Computed values

compound  symmetry  functional  result
Na2SnTeO6  #14  r2SCAN meta-GGA  isochoric heat capacity (50 K) 22 J/(mol K); isochoric heat capacity (100 K) 80 J/(mol K); isochoric heat capacity (200 K) 155 J/(mol K); isochoric heat capacity (298 K) 193 J/(mol K); isochoric heat capacity (600 K) 231 J/(mol K); isochoric heat capacity (1000 K) 243 J/(mol K)
Au8In2Sn  Immm  r2SCAN meta-GGA  energy above hull 36 meV/atom; cohesive energy 3.32 eV/atom; states at Fermi level 0.28 per eV per atom; unenhanced Sommerfeld coefficient 7.4 mJ/(mol K²); density 14.85 g/cm³; formation energy with spin-orbit coupling -0.093 eV/atom